Simulation summary

With r2SCAN+rVV10, we obtain for I4/mmm In(101) on R-3 NaBiO3(0001) (remark: this method failed a lab check: work of separation) a work of separation of 1.68 J/m². With HSE06 hybrid DFT, we obtain for In substituting for Cd in ordered Cd₀.₂Zn₀.₈O (space group I4̄m2, tetragonal) a transition level above valence band (+1/0) of 1.86 eV and a transition level below conduction band (+1/0) of 0.02 eV. Calculations on α-NaAlO2 (space group R-3m) with derived from HSE06, and from the study of self-trapping (r2SCAN, with the carrier's self-interaction removed), with any spin-orbit correction yield a calculated band gap, with any spin-orbit shift, less the depth of the self-trapped hole's level of 4.67 eV. With r2SCAN meta-GGA, we obtain for Rh₂ZnB (space group Cmcm, orthorhombic) (remark: metallic, and in good metals electrons carry most of the heat) a bulk over shear modulus of 2.46, a longitudinal sound speed of 5.91 km/s, a transverse sound speed of 3.04 km/s, a mean sound speed of 3.40 km/s, a Debye temperature of 444 K and a minimum lattice thermal conductivity of 1.3 W/(m K).